First-principles data

## rutile O<sub>2</sub>Sn, interstitial O (O<sub>i</sub>)
r2SCAN with HSE06 band edges results
300 K emission peak width (FWHM) for capture of a CBM electron by the +1 charge state: 0.57 eV